Calculated properties

At the r²SCAN level, Ni15GeSi4 [P4/mmm, tetragonal] shows a saturation magnetization of 0.028 T and a degree of spin polarisation at the Fermi energy of -31 %.

According to r²SCAN, Sc4IrBi [P2_1/m, monoclinic] has a saturation magnetization of 0.10 T and a degree of spin polarisation at the Fermi energy of 20 %.